Calculated properties

Compound  Space group  Functional  Result
La3Zn2Al9  No. 71  r2SCAN  nearest neighbours (Zn–Al) 2.58 Å; nearest neighbours (Al–Al) 2.68 Å; nearest neighbours (La–Al) 3.23 Å
KSrFeBr5  No. 15  r2SCAN+U+rVV10  nearest neighbours (Fe–Br) 2.46 Å; nearest neighbours (Sr–Br) 2.92 Å; nearest neighbours (K–Br) 3.18 Å